Task: estimate the r2SCAN result for LiAu5 (P6/mmm, No. 191).
Answer: total magnetic moment 0.00 μB per formula unit

Task: estimate the r²SCAN+rVV10 result for WOSCl (C2).
Answer: magnetic moment per formula unit 0.00 μB

Task: estimate the r²SCAN0 result for chalcopyrite AgFeSe2 (I-42d) (remark: in its own antiferromagnetic order).
Answer: net moment per formula unit 0.00 μB

Q: What does PBEsol give for B2 ScIr (Pm-3m, No. 221)?
A: The total magnetic moment per formula unit is 0.00 μB.

Task: estimate the r²SCAN+U result for FeSc3O6 (Pcca, No. 54).
Answer: total spin moment 0.00 μB per formula unit

Q: What does r2SCAN give for ZrZn2Al (P4/mmm, No. 123)?
A: The magnetic moment per formula unit is 0.00 μB.

Q: What does AM05 give for Cu2InMnSe4 (I-42m, No. 121)?
A: The magnetic moment is 4.00 μB per formula unit.

Task: estimate the AM05 result for MnCo3Al2 (P-3m1) (remark: other calculations of this phase find no net moment).
Answer: magnetic moment 4.08 μB/formula unit

Q: What does r²SCAN+rVV10 give for PbSn2Br6 (C2/m, No. 12)?
A: The magnetic moment per formula unit is 0.00 μB.

Task: estimate the r²SCAN+rVV10 result for Ba4BeHgAs4 (C2/m, No. 12).
Answer: net magnetic moment 0.00 μB/formula unit

Q: What does r2SCAN give for FeIr3 (I4/mmm)?
A: The total magnetic moment is 3.55 μB per formula unit.

Task: estimate the r2SCAN result for RbBaHf6N9 (Imm2, No. 44).
Answer: magnetic moment 0.00 μB/formula unit

Q: What does optB88-vdW give for La2CrCu3P4 (P-4m2) (remark: another spin order may be lower)?
A: The magnetic moment is 4.39 μB per formula unit.

Task: estimate the r²SCAN+rVV10 result for CsHgBrCl2 (I4/mcm).
Answer: total magnetic moment 0.00 μB per formula unit

Task: estimate the optB86b-vdW result for MnCu2Al Heusler alloy.
Answer: magnetic moment 3.42 μB/formula unit

Q: What does BLYP give for D03 triiron silicide?
A: The magnetic moment is 5.16 μB per formula unit.

Task: estimate the HSE06 result for VNbO2Se2 (Cmmm).
Answer: magnetic moment per formula unit 0.00 μB

Task: estimate the r2SCAN result for Ta2WCo3Ga2As (C222, No. 21).
Answer: magnetic moment per formula unit 0.00 μB

Task: estimate the r2SCAN result for Mg4MnPt15 (P4/mmm, No. 123).
Answer: magnetic moment 0.00 μB per formula unit

Q: What does r²SCAN+rVV10 give for K2Mg2(CO3)3 (R32, No. 155)?
A: The magnetic moment is 0.00 μB per formula unit.

Task: estimate the r2SCAN result for Ni3GeN (Pm-3m).
Answer: magnetic moment per formula unit 0.00 μB

Task: estimate the PBE+D3 result for CdSn3Cu2O6 (P4mm).
Answer: net moment 0.42 μB per formula unit

Task: estimate the r2SCAN result for BaMn2Sb2 (I4/mmm, No. 139).
Answer: total spin moment 0.00 μB/formula unit

Task: estimate the r2SCAN result for Li2BiIrO6 (R3, No. 146).
Answer: total magnetic moment 2.0 μB/formula unit